r2SCAN+U gives CaLaCuGaO₅ (#8) a n(La 5d) per atom summed over filled states of 1.2, an occupied La 5d band center relative to the valence band maximum of -3.49 eV, a n(La 4f) per atom summed over filled states of 0.2, an occupied La 4f band center relative to the valence band maximum of -2.52 eV, a n(Cu 3d) per atom summed over filled states of 9.2 and an occupied Cu 3d band center relative to the valence band maximum of -3.58 eV.
r2SCAN+rVV10 with HSE06 band edges predicts that N replacing Se (N_{Se}) in Janus SnSeS has a (−/0) acceptor level above the valence band of 0.87 eV and a (−/0) acceptor level below the conduction band of 0.75 eV.
r2SCAN meta-GGA predicts that Ti₃Co₄Cu (#166) has an E_form of -0.3 eV per atom.
r2SCAN meta-GGA predicts that Li₂SeO₄·H₂O (#4) has an electron Fröhlich parameter α_e of 2.93, a stabilisation energy of the electron polaron of 198 meV, a polaronic electron mass of 1.3 m_e, a Fröhlich α (holes) of 13.7 and an averaged LO-phonon energy E_LO of 65 meV.
HSE06 hybrid DFT predicts that double perovskite Ba₂ErSbO₆ (remark: 4f levels left out) has a calculated VBM–CBM gap of 5.6 eV.
r2SCAN+rVV10 gives ScNi₂Pb (#225) an average volume per atom of 16 Å3/atom.
mBJ gives ZnO (#160) (biaxially strained by -1% in the (101̄0) plane) a calculated VBM–CBM gap of 2.6 eV. Experiment gives unstrained ZnO (phase not stated) a band gap of 3.37 eV (direct, bulk, approximate).
r2SCAN with spin–orbit coupling gives CaBi₂O₅ (#63) (remark: The undoped crystal's own electrons and holes change the coefficient by 10 μV/K or more up to 10²¹ per cm³ at 300 K, up to 10²¹ at 600 K and up to 10²¹ at 900 K, and the second set's often at heavier doping and lower temperature too. Those values, of which some even have their sign reversed, hang on the overlap, and on giving electrons and holes the same relaxation time. r2SCAN can close a real gap. HSE06 gives these bands no gap) an intrinsic Seebeck coefficient at room temperature of -3 uV/K, an intrinsic Seebeck coefficient at 600 K of -5 uV/K and an intrinsic Seebeck coefficient at 900 K of -6 uV/K.
HSE06 on a learned potential's paths predicts that O diffusion via vacancies in Sr₃SmRhO₆ (#167) (ion charge: -2, path: the easiest) has a migration barrier E_m of 0.91 eV.
DFT (PBEsol) gives NaYO₂ (#194) (uniaxial ε_[112̄0] = +2%, ε_⊥ = 0) an ε(0) of 16.
HSE06 hybrid DFT predicts that La6P2Se3S (C2) has an E_form of -2.2 eV per atom.
r2SCAN meta-GGA gives LaNb3O9 (Cmcm) an E_form of -3.1 eV per atom.
r2SCAN meta-GGA gives MnCuAu2 (Pmmn) a C44 of 42.1 GPa, a C55 of 22.9 GPa and a C66 of 39.2 GPa.
PET-MAD-S 1.6+D3(BJ) (machine-learned potential) predicts that YSO (#64) has a bulk modulus of 106 GPa.
r2SCAN meta-GGA predicts that the 237Np Mössbauer spectrum of Ra2CaNpO6 (C2/m) has a Np isomer shift relative to NpAl₂ of -64 mm/s.
r2SCAN meta-GGA predicts that MnPd3In2 (Cmmm) has a Mn 3d contribution to N(E_F) in states per eV per Mn atom of 0.19, a Pd 4d contribution to N(E_F) in states per eV per Pd atom of 0.19, an In 5s contribution to N(E_F) in states per eV per In atom of 0.071 and an In 5p contribution to N(E_F) in states per eV per In atom of 0.33.